According to r2SCAN+rVV10, AgTlO₂ (R-3m) has a net magnetic moment μ of 0.00 Bohr magnetons per atom.

According to DFT-PBEsol, Nb₂CSi (P-6m2) has a ρ(300 K) of 47.5 μΩ cm.

According to DFT-PBEsol, Hg₂La (P6/mmm) (remark: without LO-TO splitting) has a highest-frequency Γ mode without LO–TO splitting of 119 cm-1.

At the DFT-r2SCAN level, CdBaO₂ (Pnma) shows a crystal density of 6.91 g/cm^3, an energy above the convex hull of competing phases of -22 meV atom⁻¹ and a crystal binding energy relative to isolated atoms of 4.25 eV/atom.

At the DFT-r2SCAN level, AlTcZr (Cmcm) shows a net magnetic moment μ of 0.00 Bohr magnetons per atom.

At the HSE06, on the structure from r2SCAN level, KBi(CO3)2 (R-3) shows an ion-clamped dielectric constant from the HSE06 hybrid functional of 2.95.

At the r2SCAN+rVV10 level, NaCaB₃F₁₂ (P312) shows a calculated minimum direct band gap of 8.93 eV.

At the DFT-r2SCAN level, the Cl(Se) defect in LaNaOSe (R3m) (substituted fraction x = 1/13) (remark: doubtful: it includes the strain energy of another functional's geometry) shows a substitution energy of 0.46 eV.

At the r2SCAN+rVV10 level, BiHgK (P4/nmm) shows a calculated E_g of 0.00 eV.

According to DFT-r2SCAN, Fe₃CuS₅ (Cc) has a crystal density of 3.62 g/cm^3, an energy above the convex hull of competing phases of 39 meV atom⁻¹ and a crystal binding energy relative to isolated atoms of 4.13 eV/atom.

At the DFT-r2SCAN level, ThNiN₂ (I4/mcm) shows a formation energy from the elements of -1.07 eV/atom.

At the DFT-PBEsol level, CaF2-type Ga₂Pt (biaxial ε_∥ = -3%, (110) plane) (remark: doubtful) shows a strain energy per atom of 15.82 meV atom⁻¹.

At the a learned potential, quasi-harmonic to first order, on a structure that the potential relaxed and DFT didn't level, Y3MgRh4 (Im-3m) shows a direction-averaged linear CTE at 300 K (MLIP) of 9.8 ppm/°C, a mean linear thermal expansion coefficient from 300 to 1000 K predicted by a machine-learning potential of 10.2 ppm/°C, an average Grüneisen parameter at 300 K from a machine-learning potential of 1.61, a thermal pressure coefficient at 300 K from a machine-learning potential of 3.45 MPa/K, an axial thermal expansivity along a at T = 300 K using a machine-learned force field of 9.8 ppm/°C and a b-axis CTE at 300 K (ML potential) of 9.8 ppm/°C.

According to PET-OMAD-S (machine-learned potential), AgNa₃Br₄ (Pm-3m) has an incompressibility of 30 GPa.

At the DFT-r2SCAN level, FeSi-type OsSi (P213) shows a lowest Γ-point phonon frequency excluding acoustic modes (imaginary reported as negative) of 124.9 cm-1.

At the PET-OMAD, quasi-harmonic to first order (on a structure that the potential relaxed and DFT didn't) level, Cu3Au-type Pb₃Na shows a direction-averaged linear CTE at 300 K (MLIP) of 31.7 ppm/°C, an average Grüneisen parameter at 300 K from a machine-learning potential of 2.20, an axial thermal expansivity along a at T = 300 K using a machine-learned force field of 31.7 ppm/°C, a b-axis CTE at 300 K (ML potential) of 31.7 ppm/°C and a MLIP-predicted c-axis CTE at 300 K of 31.7 ppm/°C.

According to DFT-PBEsol, gamma AlTi (at 6 gigapascals) has a density of electronic states g(E) within roughly 0.2 eV on either side of the Fermi level of 0.879 states/eV per atom, a Fermi velocity averaged over the Fermi surface of 3.772 10⁵ m/s, a Drude plasma energy ħω_p averaged over directions of 5.095 eV, an in-plane Drude plasma frequency of 5.261 eV, a c-axis unscreened plasma energy of 4.744 eV and a ρ_0λ averaged over transport directions of 8.300 10⁻¹⁶ Ω m².

At the DFT-PBEsol level, cooperite (PtS) (under uniaxial strain of -0.75% in the [001] direction) shows an electron band mass of 1.12 m_0.

At the PBEsol+DMFT at 600 K with a fixed double counting, paramagnetic level, CoNi2In3 (Cmmm) (double counting: fixed, kelvin: 600) shows a PM-state E_gap (DMFT) of 0.0 eV, a DMFT mass enhancement 1/Z of 1.7, a linear specific-heat coefficient γ (DMFT, per f.u.) of 20.5 mJ/(mol K²), a largest long-lived local moment along one axis in paramagnetic DMFT of 0.7 μB and a maximum DMFT instantaneous local moment √⟨m_z²⟩ of 1.53 μB.

According to DFT-PBEsol, IrRhO₄ (P-42₁m) has a formation energy from the elements of -0.91 eV/atom.

At the r2SCAN+rVV10 level, CaP₂Br₂ (P2₁) shows a V/N of 27.6 Å³/atom.

According to r2SCAN+U, CoBeBaO₄ (P6₃) has a largest atomic magnetic moment of 2.99 μB, a net magnetization of 0.00 T and a lowest energy among non-FM spin configurations, referenced to FM of -21 meV per magnetic atom.

According to PET-OMat-S (machine-learned potential), AlCu₂Ni (F-43m) has a lowest Γ-point phonon frequency excluding acoustic modes (imaginary reported as negative) of 167.2 cm-1.

According to r2SCAN+rVV10, TeOF2 (P21) has a calculated E_g of 4.64 eV.